Simulation summary

At the r²SCAN level, double half-Heusler Ti2FeNiSb2 [I-42d] shows a calculated lowest direct bandgap of 1.11 eV and a bandgap calculated with spin–orbit coupling (SOC) of 0.75 eV.
According to HSE, F4H2Mg3O2 [Pnnm] has a calculated lowest direct bandgap of 7.86 eV and a bandgap calculated with spin–orbit coupling (SOC) of 7.86 eV.
At the HSE level, Na5GaGe2 [P21/m] shows a calculated lowest direct bandgap of 0.99 eV and a bandgap calculated with spin–orbit coupling (SOC) of 0.39 eV.
At the HSE level, IrSiV [F-43m] shows a calculated lowest direct bandgap of 1.99 eV, a bandgap calculated with spin–orbit coupling (SOC) of 1.08 eV and a calculated minimum vertical band gap in the presence of SOC of 1.80 eV.